At the MS-B86bl level, rhombohedral KErO2 (space group R-3m) shows a net moment of 0.75 μB per atom.